At the DFT (r2SCAN) level, HfCu6Al (space group Pmm2) shows an E_hull of 84 meV atom⁻¹, a cohesive energy (E_coh) of 4.28 eV atom⁻¹, a density of states at the Fermi energy of 0.37 per eV per atom, an unrenormalized Sommerfeld coefficient γ_0 of 7.04 mJ/(mol K²), a theoretical density of 9.37 g cm⁻³ and a SOC-corrected formation energy of -0.120 eV atom⁻¹.

According to r2SCAN+U, orthorhombic Ba2YNi3O7 (space group Pmmm) has an E_hull of 56 meV atom⁻¹, a density of states at the Fermi energy of 0.07 per eV per atom, an unrenormalized Sommerfeld coefficient γ_0 of 2.1 mJ/(mol K²) and a theoretical density of 6.27 g cm⁻³.

At the DFT (r2SCAN) level, Cr5S8 (space group C2/m) shows an E_hull of 29 meV atom⁻¹, a cohesive energy (E_coh) of 4.13 eV atom⁻¹, a density of states at the Fermi energy of 0.20 per eV per atom, an unrenormalized Sommerfeld coefficient γ_0 of 6.1 mJ/(mol K²) and a theoretical density of 3.80 g cm⁻³.

At the DFT (r2SCAN) level, tetragonal ZrCu4 (space group I4/m) shows an E_hull of 72 meV atom⁻¹, a cohesive energy (E_coh) of 4.35 eV atom⁻¹, a density of states at the Fermi energy of 0.43 per eV per atom, an unrenormalized Sommerfeld coefficient γ_0 of 5.00 mJ/(mol K²) and a theoretical density of 8.44 g cm⁻³.

At the r2SCAN+rVV10 level, monoclinic CaBiAuSe3 (space group P2_1/m) shows an E_hull of 95 meV atom⁻¹, a cohesive energy (E_coh) of 3.66 eV atom⁻¹, a density of states at the Fermi energy of 0.06 per eV per atom, an unrenormalized Sommerfeld coefficient γ_0 of 0.84 mJ/(mol K²), a theoretical density of 7.76 g cm⁻³ and a SOC-corrected formation energy of -0.837 eV atom⁻¹.

At the DFT (r2SCAN) level, tetragonal YRu4Sn6 (space group I-42m) shows an E_hull of 0.0 meV atom⁻¹, a cohesive energy (E_coh) of 4.77 eV atom⁻¹, a density of states at the Fermi energy of 0.63 per eV per atom, an unrenormalized Sommerfeld coefficient γ_0 of 16.3 mJ/(mol K²), a theoretical density of 8.66 g cm⁻³ and a SOC-corrected formation energy of -0.327 eV atom⁻¹.

According to DFT (r2SCAN), cubic Co7Ni (space group Fm-3m) has an E_hull of 17 meV atom⁻¹, a cohesive energy (E_coh) of 4.71 eV atom⁻¹, a density of states at the Fermi energy of 0.77 per eV per atom, an unrenormalized Sommerfeld coefficient γ_0 of 14.56 mJ/(mol K²) and a theoretical density of 9.09 g cm⁻³.

According to DFT (r2SCAN), NbV2Mo3 (space group P4/mmm) has an E_hull of 28 meV atom⁻¹, a cohesive energy (E_coh) of 5.55 eV atom⁻¹, a density of states at the Fermi energy of 0.64 per eV per atom, an unrenormalized Sommerfeld coefficient γ_0 of 9.06 mJ/(mol K²) and a theoretical density of 8.85 g cm⁻³.

According to DFT (r2SCAN), Zr2VNi4As4 (space group Pm) has an E_hull of 34 meV atom⁻¹, a cohesive energy (E_coh) of 4.92 eV atom⁻¹, a density of states at the Fermi energy of 0.35 per eV per atom, an unrenormalized Sommerfeld coefficient γ_0 of 9.2 mJ/(mol K²) and a theoretical density of 7.56 g cm⁻³.

According to DFT (r2SCAN), tetragonal ErNi2P2 (space group I4/mmm) has an E_hull of 0.0 meV atom⁻¹, a density of states at the Fermi energy of 0.29 per eV per atom, an unrenormalized Sommerfeld coefficient γ_0 of 3.35 mJ/(mol K²) and a theoretical density of 8.43 g cm⁻³.

At the DFT (r2SCAN) level, cubic LuB12 (space group Fm-3m) shows an E_hull of 0.0 meV atom⁻¹, a cohesive energy (E_coh) of 6.31 eV atom⁻¹, a density of states at the Fermi energy of 0.07 per eV per atom, an unrenormalized Sommerfeld coefficient γ_0 of 2.2 mJ/(mol K²) and a theoretical density of 4.91 g cm⁻³. Experimentally, it has a Sommerfeld coefficient of 4.2 mJ/(mol K²) (specific heat) and a density of 4.87 g/cm³ (cubic).

According to DFT (r2SCAN), monoclinic Y4Nb2Sn3C3 (space group C2/c) has an E_hull of 82 meV atom⁻¹, a cohesive energy (E_coh) of 5.82 eV atom⁻¹, a density of states at the Fermi energy of 0.38 per eV per atom, an unrenormalized Sommerfeld coefficient γ_0 of 10.8 mJ/(mol K²), a theoretical density of 6.59 g cm⁻³ and a SOC-corrected formation energy of -0.661 eV atom⁻¹.

At the DFT (r2SCAN) level, Sr3Ag2Sn4 (space group C2/m) shows an E_hull of 19 meV atom⁻¹, a cohesive energy (E_coh) of 3.25 eV atom⁻¹, a density of states at the Fermi energy of 0.39 per eV per atom, an unrenormalized Sommerfeld coefficient γ_0 of 8.19 mJ/(mol K²), a theoretical density of 6.03 g cm⁻³ and a SOC-corrected formation energy of -0.569 eV atom⁻¹.

At the r2SCAN+U level, orthorhombic K2Na2W3MoO12 (space group Amm2) shows an E_hull of 31 meV atom⁻¹, a density of states at the Fermi energy of 0.06 per eV per atom, an unrenormalized Sommerfeld coefficient γ_0 of 2.8 mJ/(mol K²), a theoretical density of 6.59 g cm⁻³ and a N(E_F) with SOC of 0.06 per eV per atom.

At the DFT (r2SCAN) level, Ti2TaCo (space group P4/mmm) shows an E_hull of 41 meV atom⁻¹, a cohesive energy (E_coh) of 5.68 eV atom⁻¹, a density of states at the Fermi energy of 0.83 per eV per atom, an unrenormalized Sommerfeld coefficient γ_0 of 7.84 mJ/(mol K²), a theoretical density of 9.02 g cm⁻³ and a SOC-corrected formation energy of -0.171 eV atom⁻¹.

At the DFT (r2SCAN) level, rhombohedral Mn3PdS6 (space group R-3) shows an E_hull of 57 meV atom⁻¹, a cohesive energy (E_coh) of 3.88 eV atom⁻¹, a density of states at the Fermi energy of 0.23 per eV per atom, an unrenormalized Sommerfeld coefficient γ_0 of 5.4 mJ/(mol K²) and a theoretical density of 4.28 g cm⁻³.

According to DFT (r2SCAN), monoclinic Ti3Pd2Cu2As4 (space group Pm) has an E_hull of 63 meV atom⁻¹, a cohesive energy (E_coh) of 4.39 eV atom⁻¹, a density of states at the Fermi energy of 0.47 per eV per atom, an unrenormalized Sommerfeld coefficient γ_0 of 12.2 mJ/(mol K²) and a theoretical density of 7.32 g cm⁻³.

According to DFT (r2SCAN), CaTa4S8 (space group P63/mmc) has an E_hull of 0.0 meV atom⁻¹, a cohesive energy (E_coh) of 5.90 eV atom⁻¹, a density of states at the Fermi energy of 0.28 per eV per atom, an unrenormalized Sommerfeld coefficient γ_0 of 8.6 mJ/(mol K²), a theoretical density of 6.14 g cm⁻³ and a SOC-corrected formation energy of -1.467 eV atom⁻¹.

According to DFT (r2SCAN), monoclinic Ba3Mg7Ge4 (space group C2/m) has an E_hull of 74 meV atom⁻¹, a cohesive energy (E_coh) of 2.82 eV atom⁻¹, a density of states at the Fermi energy of 0.32 per eV per atom, an unrenormalized Sommerfeld coefficient γ_0 of 10.6 mJ/(mol K²) and a theoretical density of 3.96 g cm⁻³.

According to DFT (r2SCAN), tetragonal Ru2IrGa3 (space group P4/mmm) has an E_hull of 20 meV atom⁻¹, a cohesive energy (E_coh) of 5.10 eV atom⁻¹, a density of states at the Fermi energy of 0.58 per eV per atom, an unrenormalized Sommerfeld coefficient γ_0 of 8.28 mJ/(mol K²), a theoretical density of 12.32 g cm⁻³ and a SOC-corrected formation energy of -0.387 eV atom⁻¹.

According to DFT (r2SCAN), tetragonal Co2Pd9Au (space group P4/mmm) has an E_hull of 19 meV atom⁻¹, a cohesive energy (E_coh) of 4.17 eV atom⁻¹, a density of states at the Fermi energy of 0.92 per eV per atom, an unrenormalized Sommerfeld coefficient γ_0 of 26.2 mJ/(mol K²), a theoretical density of 11.98 g cm⁻³ and a SOC-corrected formation energy of -0.019 eV atom⁻¹.

According to DFT (r2SCAN), rhombohedral W7Cr6 (space group R-3m) has an E_hull of 254 meV atom⁻¹, a cohesive energy (E_coh) of 5.65 eV atom⁻¹, a density of states at the Fermi energy of 1.13 per eV per atom, an unrenormalized Sommerfeld coefficient γ_0 of 34.6 mJ/(mol K²), a theoretical density of 14.65 g cm⁻³ and a SOC-corrected formation energy of 0.247 eV atom⁻¹.

At the DFT (r2SCAN) level, Ba4Y2Cu5PdO14 (space group Pmmm) shows an E_hull of 17 meV atom⁻¹, a cohesive energy (E_coh) of 5.11 eV atom⁻¹, a density of states at the Fermi energy of 0.23 per eV per atom, an unrenormalized Sommerfeld coefficient γ_0 of 14.0 mJ/(mol K²) and a theoretical density of 6.55 g cm⁻³.

According to DFT (r2SCAN), monoclinic Sc2PtSi (space group P2_1/m) has an E_hull of 5 meV atom⁻¹, a cohesive energy (E_coh) of 5.70 eV atom⁻¹, a density of states at the Fermi energy of 0.18 per eV per atom, an unrenormalized Sommerfeld coefficient γ_0 of 1.68 mJ/(mol K²), a theoretical density of 6.93 g cm⁻³ and a SOC-corrected formation energy of -1.093 eV atom⁻¹.

According to DFT (r2SCAN), monoclinic Ce8CrS17 (space group C2/m) has an E_hull of 18 meV atom⁻¹, a cohesive energy (E_coh) of 5.28 eV atom⁻¹, a density of states at the Fermi energy of 0.44 per eV per atom, an unrenormalized Sommerfeld coefficient γ_0 of 27.3 mJ/(mol K²) and a theoretical density of 4.83 g cm⁻³.

According to DFT (r2SCAN), orthorhombic Y5ScRh6 (space group Cmmm) has an E_hull of 19 meV atom⁻¹, a cohesive energy (E_coh) of 5.66 eV atom⁻¹, a density of states at the Fermi energy of 0.40 per eV per atom, an unrenormalized Sommerfeld coefficient γ_0 of 11.4 mJ/(mol K²) and a theoretical density of 7.91 g cm⁻³.

At the DFT (r2SCAN) level, YAu7Zn5 (space group Imm2) shows an E_hull of 15 meV atom⁻¹, a cohesive energy (E_coh) of 3.11 eV atom⁻¹, a density of states at the Fermi energy of 0.32 per eV per atom, an unrenormalized Sommerfeld coefficient γ_0 of 9.9 mJ/(mol K²), a theoretical density of 13.49 g cm⁻³ and a SOC-corrected formation energy of -0.395 eV atom⁻¹.

According to DFT (r2SCAN), tetragonal Ni14GaAs (space group P4/mmm) has an E_hull of 45 meV atom⁻¹, a cohesive energy (E_coh) of 4.51 eV atom⁻¹, a density of states at the Fermi energy of 1.18 per eV per atom, an unrenormalized Sommerfeld coefficient γ_0 of 44.6 mJ/(mol K²) and a theoretical density of 9.25 g cm⁻³.

At the DFT (r2SCAN) level, BaPd5Ga2 (space group Immm) shows an E_hull of 27 meV atom⁻¹, a cohesive energy (E_coh) of 4.18 eV atom⁻¹, a density of states at the Fermi energy of 0.27 per eV per atom, an unrenormalized Sommerfeld coefficient γ_0 of 5.20 mJ/(mol K²) and a theoretical density of 9.06 g cm⁻³.

According to DFT (r2SCAN), Ta3Nb3Ir2 (space group R32) has an E_hull of 1 meV atom⁻¹, a cohesive energy (E_coh) of 7.69 eV atom⁻¹, a density of states at the Fermi energy of 0.40 per eV per atom, an unrenormalized Sommerfeld coefficient γ_0 of 7.52 mJ/(mol K²), a theoretical density of 14.7 g cm⁻³ and a SOC-corrected formation energy of -0.535 eV atom⁻¹.

At the DFT (r2SCAN) level, Sc3Co2Ga (space group P4/mmm) shows an E_hull of 0.0 meV atom⁻¹, a cohesive energy (E_coh) of 4.52 eV atom⁻¹, a density of states at the Fermi energy of 0.35 per eV per atom, an unrenormalized Sommerfeld coefficient γ_0 of 4.92 mJ/(mol K²) and a theoretical density of 5.35 g cm⁻³.

At the DFT (r2SCAN) level, YHf3Ir2 (space group Pmc21) shows an E_hull of 22 meV atom⁻¹, a cohesive energy (E_coh) of 7.05 eV atom⁻¹, a density of states at the Fermi energy of 0.80 per eV per atom, an unrenormalized Sommerfeld coefficient γ_0 of 11.34 mJ/(mol K²), a theoretical density of 13.36 g cm⁻³ and a SOC-corrected formation energy of -0.819 eV atom⁻¹.